First-principles data

Within r2SCAN meta-GGA, Pd3Ge (Pm-3m) (cell parameters taken from Pd3Sn) is found to have a D(E) averaged from about 0.2 eV below to about 0.2 eV above EF of 0.348 states/eV per atom and a Fermi velocity averaged over the Fermi surface of 2.222 10⁵ m/s.